Computed values

* monoclinic HfPtSr2O6 [P2_1/c]: r²SCAN n-type DOS effective mass 2.4 mₑ, N_C (300 K) 9.3e+19 cm⁻³, energy separation between the two lowest conduction bands 0.00 eV, hole effective mass 3.0 mₑ, density-of-states mass m_d* for holes 6.7 mₑ, effective density of states for holes at T = 300 K 4.3e+20 cm⁻³
* YAu8 [I4/mmm]: r²SCAN average volume per atom 19 Å^3/atom